Computed values

r2SCAN+SOC predicts that MnZrTe4 (space group P2/m) has a magnetocrystalline energy of 0.36 meV per magnetic atom, a magnetic hardness parameter of 3.01, a theoretical maximum energy product of 9 kJ/m³ and a spin magnetization of 0.22 T.